{"formula": "Au3Tm", "sg": "Pmmn", "xc": "r2SCAN meta-GGA", "average Au 4f7/2 screening shift [eV]": 0.05}
{"formula": "Au4Cs", "sg": "P-6m2", "case": "element: Au", "xc": "r2SCAN meta-GGA", "average Au 4f7/2 screening shift [eV]": 0.22}